Calculations on TaVO5 [Cmcm] with r2SCAN yield an energy gain on self-trapping of an excess electron of 0.29 eV, a separation between the self-trapped electron level and the bottom of the conduction band of 1.15 eV and a self-trapping energy E_ST of an electron polaron on a metal or metalloid atom of 0.29 eV.
With r2SCAN, we obtain for rhombohedral Rb6K2Na3InAl4F24 [R-3m, rhombohedral] an energy gain on self-trapping of an excess electron of 1.41 eV and a separation between the self-trapped electron level and the bottom of the conduction band of 3.02 eV.
Calculations on orthorhombic LaTaO4 [Pbcm, orthorhombic] with r2SCAN (remark: no self-trapped carrier was found) yield an energy gain on self-trapping of an excess electron of 0.00 eV.